Y2Co2SiC [Immm, #71] by DFT (r2SCAN) => total magnetic moment per formula unit 0.00 μB
Sc2TiV5Mo4B8C4 [Cmmm, #65] by DFT (r2SCAN) => net moment 0.00 μB per formula unit
LaPa3O4 [Pm-3m, #221] by DFT (r2SCAN) => total magnetic moment 0.00 μB per formula unit
Ba4AsF11 [I4] by hybrid DFT (HSE06) => total magnetic moment per formula unit 0.00 μB
Ni2ZrTiO6 [R3, #146] by mBJ (remark: another spin order may be lower) => magnetic moment 4.0 μB/formula unit
NaTbSe2 [R-3m, #166] by PBEsol+SOC (remark: other calculations of this phase find no net moment) => total spin moment 5.93 μB per formula unit
Sc2MoN4 [Fd-3m, #227] by DFT (r2SCAN) => magnetic moment 0.00 μB per formula unit
MgBe2Ti4N6 [P3m1] by DFT (r2SCAN) => net moment 0.00 μB/formula unit
Co3Mn7O11 [P21, #4] by r2SCAN+U (remark: the magnetic order is undecided) => magnetic moment per formula unit 3.00 μB
WBeB4 [P-6m2, #187] by DFT (r2SCAN) => magnetic moment 0.00 μB per formula unit
CuAlF4 [P21/c, #14] by hybrid DFT (HSE06) => net magnetic moment per formula unit 0.00 μB
tin(II) monofluorophosphate (SnPO3F) [P21/c, #14] by r2SCAN+rVV10 => total magnetic moment 0.00 μB/formula unit
NaAlSi6O(CN2)4N6 [P1, #1] by PBE0 => net moment 0.00 μB/formula unit
Th2Pd2Sn [C2/c] by DFT (r2SCAN) => magnetic moment per formula unit 0.00 μB
DyPt2Si2 [I4/mmm, #139] by DFT (r2SCAN) (remark: 4f moments left out) => magnetic moment 0.00 μB per formula unit
Mn3Tl2Te6O18 [P-1, #2] by PBE+U (remark: another spin order may be lower) => magnetic moment 4.99 μB per formula unit
Zr3Al2 [P42/mnm, #136] by DFT (r2SCAN) (remark: the magnetic order is undecided) => total magnetic moment 0.27 μB per formula unit
LiBa5Nb4O15 [R-3m, #166] by DFT (r2SCAN) (remark: the magnetic order is undecided) => total spin moment 0.99 μB/formula unit
LiLaCu2Se3 [Pnma] by HSE06+D3 => net magnetic moment 0.00 μB/formula unit
Fe3MnNi12 [P4/mmm] by DFT (r2SCAN) (remark: another spin order may be lower) => net magnetic moment 21.66 μB/formula unit
Ag2In2Te3Se [C2] by DFT (r2SCAN) => net moment 0.00 μB per formula unit
C6H14Cl4CoAs2 [P21/c] by r2SCAN+D3(BJ) (remark: another spin order may be lower) => total spin moment per formula unit 3.00 μB
Fe2Ge3 [P-4c2] by optB88-vdW => net moment 0.00 μB per formula unit
Ta2Se [P4/nmm, #129] by r2SCAN+rVV10 => net moment 0.00 μB/formula unit